Simulation summary

Compound & Symmetry & Functional & Cell volume (Z = 2) [Å³] \\
\hline
orthorhombic Zr$_3$Ti$_3$NiAl$_2$ & #38 & SevenNet-0 (machine-learned potential) & 331.8 \\